Calculated properties

- B2 NiAl [Pm-3m]: HSEsol calculated VBM–CBM gap 0.0 eV; vs observed: band gap 0 eV (CsCl structure, metallic, no gap)
- monoclinic PaTl2RbTe4 [P2/m, no. 10]: HSE06 calculated VBM–CBM gap 0.9 eV